| Compound | Space group | Case | Functional | Remark | Result |
|---|---|---|---|---|---|
| CuMnF6 | R-3 | - | r2SCAN+U | - | average volume per atom 11.5 Å3/atom |
| double perovskite NiMnSc<sub>2</sub>O<sub>6</sub> | - | gap: G0W0, wavelength: 413, thickness: 200 | an independent-particle absorption spectrum (r2SCAN+U, shifted to G0W0's gap) | - | calculated offset of the absorption edge above E<sub>g</sub> 0.16 eV; 413 nm refractive index 3.26; Δn at 413 nm 0.633 |
| thortveitite-type Lu<sub>2</sub>Si<sub>2</sub>O<sub>7</sub> | - | - | DFT-r2SCAN | - | static relative permittivity 8.5 |
| YSc2Te4 | C2/m | - | r2SCAN+rVV10 | - | average interband contribution to Im(ε) in the 800–2500 nm range 6.1 |
| Cr(N<sub>2</sub>H<sub>5</sub>)<sub>2</sub>(SO<sub>4</sub>)<sub>2</sub> | P-1, No. 2 | - | r2SCAN+rVV10 | - | shear modulus 19.3 GPa; E-modulus 50.8 GPa; Poisson ratio 0.31; calculated density 2.42 g/cm^3; incompressibility K 43.8 GPa; universal anisotropy index A^U 1.8 |
| Ag<sub>2</sub>ZnSiS<sub>3</sub>Se | Cm, No. 8 | - | DFT-HSE06 | - | calculated density 4.603 g/cm^3; mean NN distance 2.291 Å; lattice constant a 7.650 Å; cell length b 7.526 Å; unit-cell parameter c 7.163 Å; angle β between the conventional lattice vectors a and c 122.1 degrees |
| Nd-Zn-Sn compound NdZnSn | P6<sub>3</sub>/mmc, No. 194 | (10-10)-oriented surface, a half-occupied layer of Nd termination above ZnSn | DFT-r2SCAN | - | direction-averaged surface stress (tensile positive) 0.9 N/m |
| Sr-Mg-Bi compound Sr<sub>2</sub>MgBi<sub>2</sub> | Cmc2<sub>1</sub>, No. 36 | - | r2SCAN+D3(BJ) | doubtful: it includes the strain energy of another functional's geometry | formation energy -0.96 eV atom⁻¹ |
| vanadium fluoride (VF<sub>4</sub>) | Pmna, No. 53 | - | r2SCAN+U+rVV10 | - | antiferromagnetic ordering temperature 14 K; magnetic transition temperature (MFA) 34 K; θ<sub>CW</sub> -33 K; spin wave (SW) bandwidth W<sub>SW</sub> 18 meV; maximum spin-wave velocity 7.1 km/s |
| magnesium indium tungsten oxide (MgIn<sub>6</sub>WO<sub>12</sub>) | P-1, No. 2 | - | r2SCAN+U | - | formation energy -2.02 eV atom⁻¹ |
| Tb<sub>10</sub>B<sub>2</sub>Br<sub>15</sub> | P-1, No. 2 | - | r2SCAN+rVV10 | - | Tb 5d contribution to N(E<sub>F</sub>) in states per eV per Tb atom 0.73; B 2p contribution to N(E<sub>F</sub>) in states per eV per B atom 0.022; Br 4p contribution to N(E<sub>F</sub>) in states per eV per Br atom 0.029 |
| AgGaSiS<sub>4</sub> | I-4, No. 82 | - | DFT-r2SCAN | - | EFG V<sub>zz</sub> (Ag) 4.71 ×10²¹ V/m²; asymmetry parameter of the electric field gradient at Ag 0.00; EFG V<sub>zz</sub> (Ga) -0.089 ×10²¹ V/m²; asymmetry parameter of the electric field gradient at Ga 0.00; absolute value of the nuclear quadrupole coupling constant of gallium 0.367 MHz; highest Ga NQR frequency 0.184 MHz |